Computed values

r2SCAN+rVV10 shifted to the HSE06 gap predicts that InAtBr [Cm] has a refractive index at 589 nm (at 25° from c) of 2.21, a refractive index at 589 nm (at 14° from a) of 2.44 and a refractive index at 589 nm (along b) of 2.68.
r2SCAN shifted to the HSE06 gap gives Cs2BaP2O7 [P2_1/c] a refractive index at 589 nm (perpendicular to the ab plane) of 1.61, a refractive index at 589 nm (along b) of 1.64 and a refractive index at 589 nm (along a) of 1.64.
r2SCAN shifted to the HSE06 gap gives Ra2PdH6 [Cmce] a refractive index at 589 nm (along a) of 2.20, a refractive index at 589 nm (along b) of 2.51 and a refractive index at 589 nm (along c) of 2.51.
r2SCAN+rVV10 shifted to the HSE06 gap gives Cs2CaCuBr5 [Cmc2_1] a refractive index at 589 nm (along a) of 1.79, a refractive index at 589 nm (along b) of 1.77 and a refractive index at 589 nm (along c) of 1.76.
r2SCAN+rVV10 shifted to the HSE06 gap predicts that Li2CaIrCl8 [P-1] has a refractive index at 589 nm (at 12° from a) of 1.38, a refractive index at 589 nm (at 34° from b) of 1.82 and a refractive index at 589 nm (at 8° from c) of 1.98.
r2SCAN shifted to the HSE06 gap predicts that KHSi2O5 [Pnma] has a refractive index at 589 nm (along a) of 1.54, a refractive index at 589 nm (along b) of 1.50 and a refractive index at 589 nm (along c) of 1.51. As measured, KHSi2O5 (orthorhombic) has a refractive index of 1.53 (at 589 nm, single value) and a refractive index of 1.53.
r2SCAN+rVV10 shifted to the HSE06 gap gives RbSmHgTe3 [Cmcm] a refractive index at 589 nm (along a) of 3.29, a refractive index at 589 nm (along b) of 2.97 and a refractive index at 589 nm (along c) of 3.30.
r2SCAN shifted to the HSE06 gap gives RaSiH6 [R-3m] a refractive index at 589 nm (across c) of 1.99 and a refractive index at 589 nm (along c) of 2.06.
r2SCAN+rVV10 shifted to the HSE06 gap predicts that C9H10O2 [P2_1] has a refractive index at 589 nm (along b) of 1.64, a refractive index at 589 nm (at 8° from a) of 1.74 and a refractive index at 589 nm (nearly perpendicular to the ab plane) of 1.84.
r2SCAN+rVV10 shifted to the HSE06 gap gives ScSbS3 [P2_1/m] a refractive index at 589 nm (at 16° from c) of 3.03, a refractive index at 589 nm (along b) of 3.39 and a refractive index at 589 nm (at 16° from a) of 3.56.
r2SCAN shifted to the HSE06 gap gives Sr3ScRhO6 [R-3c] a refractive index at 589 nm (across c) of 2.04 and a refractive index at 589 nm (along c) of 2.20.
r2SCAN+U shifted to the HSE06 gap predicts that V3O7 [C2/c] has a refractive index at 589 nm (at 16° from c) of 2.32, a refractive index at 589 nm (along b) of 2.39 and a refractive index at 589 nm (at 22° from a) of 2.41.
r2SCAN shifted to the HSE06 gap predicts that CsNa2Be6(BO3)5 [C2] has a refractive index at 589 nm (at 25° from a) of 1.54, a refractive index at 589 nm (along b) of 1.55 and a refractive index at 589 nm (at 38° from c) of 1.58.
r2SCAN shifted to the HSE06 gap gives In12Ga4Ir2O15 [Pnn2] a refractive index at 589 nm (along a) of 2.80, a refractive index at 589 nm (along b) of 2.87 and a refractive index at 589 nm (along c) of 2.60.
r2SCAN+rVV10 shifted to the HSE06 gap gives K4EuP2S8 [Ibam] a refractive index at 589 nm (along a) of 2.01, a refractive index at 589 nm (along b) of 2.08 and a refractive index at 589 nm (along c) of 2.05.
r2SCAN+rVV10 shifted to the HSE06 gap predicts that C12H6Br2Cu2FeN8 [C2/c] has a refractive index at 589 nm (nearly perpendicular to the bc plane) of 1.98, a refractive index at 589 nm (at 4° from c) of 2.17 and a refractive index at 589 nm (along b) of 2.40.
r2SCAN shifted to the HSE06 gap predicts that Ba2V2TeO10 [Pbca] has a refractive index at 589 nm (along a) of 2.11, a refractive index at 589 nm (along b) of 2.12 and a refractive index at 589 nm (along c) of 2.08.
r2SCAN+rVV10 shifted to the HSE06 gap gives K3Y3SnS8 [R-3m] a refractive index at 589 nm (across c) of 2.37 and a refractive index at 589 nm (along c) of 2.21.
r2SCAN+rVV10 shifted to the HSE06 gap predicts that C4H4Li2O6 [Cc] has a refractive index at 589 nm (at 18° from c) of 1.51, a refractive index at 589 nm (along b) of 1.63 and a refractive index at 589 nm (at 22° from a) of 1.64.
r2SCAN shifted to the HSE06 gap predicts that Cu4CoGe2S7 [C2] has a refractive index at 589 nm (at 11° from c) of 4.04, a refractive index at 589 nm (at 19° from a) of 4.28 and a refractive index at 589 nm (along b) of 4.36.
r2SCAN+rVV10 shifted to the HSE06 gap predicts that KZnNpS3 [Cmcm] has a refractive index at 589 nm (along a) of 2.82, a refractive index at 589 nm (along b) of 2.23 and a refractive index at 589 nm (along c) of 2.48.
r2SCAN+rVV10 shifted to the HSE06 gap gives Rb2CeSm2Se6 [C2/m] a refractive index at 589 nm (perpendicular to the ab plane) of 2.28, a refractive index at 589 nm (along a) of 2.74 and a refractive index at 589 nm (along b) of 2.75.
r2SCAN+U shifted to the HSE06 gap predicts that Sr2NiMoO6 [I4/m] has a refractive index at 589 nm (across c) of 2.37 and a refractive index at 589 nm (along c) of 2.36.
r2SCAN+rVV10 shifted to the HSE06 gap predicts that FrGdCdTe3 [Cmcm] has a refractive index at 589 nm (along a) of 2.89, a refractive index at 589 nm (along b) of 2.65 and a refractive index at 589 nm (along c) of 2.89.
r2SCAN+rVV10 shifted to the HSE06 gap predicts that Cs2GeSe4 [C2/m] has a refractive index at 589 nm (along b) of 2.22, a refractive index at 589 nm (at 15° from c) of 2.23 and a refractive index at 589 nm (at 17° from a) of 2.55.
r2SCAN+U shifted to the HSE06 gap predicts that K2Ni(CO3)(PO4) [P2_1/m] has a refractive index at 589 nm (along b) of 1.58, a refractive index at 589 nm (at 8° from a) of 2.48 and a refractive index at 589 nm (nearly perpendicular to the ab plane) of 3.16.
r2SCAN+rVV10 shifted to the HSE06 gap gives Ga2CrS4 [P-1] a refractive index at 589 nm (at 41° from b) of 2.23, a refractive index at 589 nm (at 31° from c) of 2.50 and a refractive index at 589 nm (at 6° from a) of 2.52.
r2SCAN+rVV10 shifted to the HSE06 gap predicts that C8H4F3N [P21/c] has a refractive index at 589 nm (nearly perpendicular to the bc plane) of 1.54, a refractive index at 589 nm (along b) of 1.81 and a refractive index at 589 nm (at 7° from c) of 1.92.
r2SCAN+U shifted to the HSE06 gap predicts that CaZnV2O6 [P-1] has a refractive index at 589 nm (at 33° from b) of 2.11, a refractive index at 589 nm (at 25° from c) of 2.14 and a refractive index at 589 nm (at 16° from a) of 2.29.
r2SCAN+rVV10 shifted to the HSE06 gap predicts that C12H22BN [P2_1] has a refractive index at 589 nm (at 32° from a) of 1.65, a refractive index at 589 nm (along b) of 1.66 and a refractive index at 589 nm (at 53° from c) of 1.66.
r2SCAN+rVV10 shifted to the HSE06 gap gives HgGaCl3 [P21] a refractive index at 589 nm (at 10° from c) of 2.00, a refractive index at 589 nm (along b) of 2.02 and a refractive index at 589 nm (nearly perpendicular to the bc plane) of 2.34.
r2SCAN shifted to the HSE06 gap predicts that SrMg2(AsO4)2 [P-1] has a refractive index at 589 nm (at 11° from b) of 1.70, a refractive index at 589 nm (at 30° from c) of 1.71 and a refractive index at 589 nm (at 18° from a) of 1.72.